r2SCAN meta-GGA gives MgPa4O10 in I4/m a ρλ along the worst axis of 71.4 ×10⁻¹⁶ Ω m² and a spin polarisation of the current of 100 %.

r2SCAN meta-GGA gives Fe3Rh4Ge in P4/mmm a ρλ along the worst axis of 34.7 ×10⁻¹⁶ Ω m² and a spin polarisation of the current of -26 %.

r2SCAN meta-GGA predicts that ZrFeAl in #74 has a ρλ along the worst axis of 24.6 ×10⁻¹⁶ Ω m² and a spin polarisation of the current of 8 %.

r²SCAN+rVV10 gives In3Sn3Se8 in R-3m a ρλ along the worst axis of 43.0 ×10⁻¹⁶ Ω m².